At the PBEsol level, zinc-blende ZnS in F-43m (+6.75% shear strain between [001] and [110]) shows a nearest-neighbor distance averaged over all atoms of 2.301 angstrom, a shortest S–neighbor distance in the first coordination shell of 2.301 angstrom and a maximum first-shell bond length around sulfur of 2.338 angstrom.

According to r2SCAN+U, tetragonal VYb2O4 in #138 has a net magnetization of 0.14 μB per atom.

According to rev-vdW-DF2, a freestanding sheet of monoclinic MoWSe2Te2 in #6 (2L) (remark: doubtful) has an E_vac − E_CBM of 3.99 eV.

At the PBE level, tetragonal WVZr in #115 shows a density of 10.22 g/cc, a formation energy ΔEcp relative to the most competing phases of 20 meV/atom, a cohesive energy (E_coh) of 6.72 eV atom⁻¹ and a total density of states (TDOS) at EF of 1.22 per eV per atom.

According to r2SCAN, NiZr2NbTe6 in P-1 has a maximum local magnetic moment of 0.37 Bohr magnetons, a magnetic polarization J of 0.00 T, a spin polarization ratio at the Fermi energy (absolute value) of 0.0 % and an energy change from FM to the most stable non-FM ordering of -3 meV per magnetic atom.

According to PET-OMAD-S (machine-learned potential), tetragonal ordered Zr0.5Ti0.5O2 in #119 (remark: doubtful: the cell and its end members may not have kept one structure) has a ΔH_mix relative to TiO2 (I41/amd) and ZrO2 (I41/amd) of 29.00 meV/atom.

According to r2SCAN+rVV10, tetragonal AlCuGe2As4 in #82 has a low-frequency dielectric constant of 16.3.

At the PET-MAD-S 1.6 (machine-learned potential) level, trigonal AlScAs2 in #156 shows a lowest zone-center optical phonon frequency (negative if imaginary) of 49.80 cm-1, an isotropic average of the lattice thermal conductivity tensor at room temperature of 5.922 W m-1 K-1, a lattice thermal conductivity perpendicular to the c axis at room temperature of 6.658 W m-1 K-1, a κph ∥ c at room temperature of 4.449 W m-1 K-1 and an average lattice thermal conductivity of the isotopically pure crystal at room temperature of 5.922 W m-1 K-1.

According to r2SCAN, NaCrOF2 in C2/c has a density of 3.93 g/cc, a formation energy ΔEcp relative to the most competing phases of 212 meV/atom and a cohesive energy (E_coh) of 4.50 eV atom⁻¹.

According to r2SCAN, ZnSe:Li (N_Li = 10^17.7 cm⁻³, T_growth = 1000 °C, anion share = 1) has a log₁₀(p/cm⁻³) of 18.13, a log10 of the compensating charge density in cm⁻³ of 15.32 and a supersaturation in energy terms of -1.12 eV.

According to PET-OMat-S (machine-learned potential), CaMg2P2 in P-3m1 has a single-crystal elastic constant C44 of 43.45 GPa, a Poisson's ratio (Voigt–Reuss–Hill average) of 0.211, a longitudinal wave velocity of the polycrystalline aggregate of 6.932 km s⁻¹, a transverse sound velocity vt of the polycrystalline aggregate of 4.194 km s⁻¹ and an elastic-constant Debye temperature TD of 494.2 K.

According to r2SCAN, CaBe2Ge2-type Ir2CeSi2 has a maximum local magnetic moment of 0.65 Bohr magnetons, a magnetic polarization J of 0.00 T, a spin polarization ratio at the Fermi energy (absolute value) of 0.0 % and an energy change from FM to the most stable non-FM ordering of -1 meV per magnetic atom.

According to r2SCAN, triclinic FeNa2O3 in #2 has a heat of formation of -1.67 eV atom⁻¹.

According to HSE03, melilite-type Sr2MgSi2O7 in P-421m (on the lattice of Sr2MgGe2O7) has a calculated minimum vertical band gap of 5.947 eV.

According to PBE, orthorhombic CrSrHO2 in #51 has a maximum local magnetic moment of 2.07 Bohr magnetons, a magnetic polarization J of 0.00 T and an energy change from FM to the most stable non-FM ordering of -190 meV per magnetic atom.

At the r2SCAN level, tetragonal AlZn2CuSe4 in #121 shows an optical dielectric constant calculated with r2SCAN of 6.73.